Computed values

r2SCAN gives ScP2O7 [#4] a first-order pressure coefficient of the electronic gap of 13.4 meV/GPa, a calculated band-gap deformation potential dE_g/d ln V of -0.65 eV, a calculated direct-gap volume deformation potential aV of 0.09 eV, a d ln M/d ln V of 0.08 and a bulk modulus of 48.9 GPa. r2SCAN with HSE06 band edges predicts that Al on Sn's site in MgSn(BO3)2 [R-3] (in the growth that favours it most) (remark: further charges may be stable) has an E_form at the VBM (q = -1) of 3.44 eV. r2SCAN predicts that BaCa2Ga2Al2 [R-3m] has a principal component of the electric field gradient at the aluminum site of 1.14 ×10²¹ V/m², an aluminum electric field gradient (EFG) asymmetry parameter of 0.00, an Al quadrupolar coupling magnitude of 4.04 MHz and a highest zero-field quadrupole resonance frequency of the Al nuclei of 1.21 MHz. r2SCAN gives CdLi2Cl2Br2 [#65] a crystal density of 3.719 g/cm3, a ⟨dNN⟩ of 2.690 Å, a cell parameter a of 7.491 Å, a b of 11.14 Å, a c of 3.819 Å and an average Cd-site bond length (6 nearest neighbors) of 2.711 Å. HSE06 gives ZrMn3In6 [Pm] a heat of formation of -0.08 eV atom⁻¹. r2SCAN gives Ga5CuHf [#123] (remark: doubtful: two programs disagree under PBEsol) a c of 6.476 Å. r2SCAN with HSE06 band edges gives W-site vanadium in WSrBa2O6 [#148] (in the growth limit that most favours this defect) an E_form at the VBM (q = -1) of 3.34 eV and an E_form at the VBM (q = -2) of 7.10 eV. r2SCAN predicts that Sr2Pt4CuP3 [P-4m2] has an unscreened intraband plasma energy of 4.19 eV, a lowest unscreened intraband plasma energy over electric-field directions of 3.01 eV, a position of the lowest plasmon resonance of 14.93 eV, an absorptance averaged over the solar spectrum in the opaque limit of 49 %, a visible transmittance T_vis at a film thickness of 10 nm of 33 % and a hyperbolic bandwidth of 0.00 eV. HSE06 predicts that N-site C complexed with interstitial F in wurtzite gallium nitride [#186] (remark: C_N–F_i can rearrange into a lower defect) has a (0/-2) charge transition level above the VBM of 1.97 eV and a (0/-2) charge transition level below the CBM of 1.23 eV. r2SCAN+SOC gives SnPb3MgSe5 [#160] (cell parameters taken from MgPb3SnS5) a density of states within about 0.2 eV of the Fermi energy of 0.031 states/eV per atom. PBEsol predicts that Ga5P2As2Sb [#119] has a lowest optical phonon frequency at Γ (imaginary shown as negative) of 50.03 cm^-1, an average lattice thermal conductivity at room temperature of 21.61 W m-1 K-1, a κph(300 K) perpendicular to the c axis of 25.20 W m-1 K-1 and an average lattice thermal conductivity of the isotopically pure crystal at room temperature of 22.05 W m-1 K-1. r2SCAN predicts that CuFe2Ge [#139] has a maximum on-site magnetic moment of 2.79 μB, a saturation magnetisation μ_0M_s of 0.00 T, a magnitude of the spin polarisation of the Fermi-level density of states of 0.00 % and a ferromagnetic stabilization energy relative to the lowest competing magnetic order of -11 meV per magnetic atom. r2SCAN predicts that SrCa3Sn2 [Pmc21] has an energy above the hull (EAH) of 6 meV/atom, a cohesive energy of the solid of 3.21 eV atom⁻¹, a crystal density of 3.67 g/cm3 and a formation energy with SOC of -0.782 eV atom⁻¹. r2SCAN+rVV10 predicts that linarite (PbCuSO6H2) has an average vibrational frequency of the lead atoms of 69 cm^-1, an average vibrational frequency of the copper atoms of 212 cm^-1, an average vibrational frequency of the hydrogen atoms of 1673 cm^-1, an average vibrational frequency of the sulfur atoms of 663 cm^-1 and an average vibrational frequency of the oxygen atoms of 476 cm^-1. r2SCAN+rVV10 predicts that RhLa6Te2 [#189] has a La–Rh nearest-neighbor distance of 2.93 Å and a La–Te nearest-neighbor distance of 3.34 Å. r2SCAN+U+rVV10 gives Co2SrCsBr8 [#2] an energy above the hull (EAH) of 96 meV/atom and a crystal density of 4.02 g/cm3.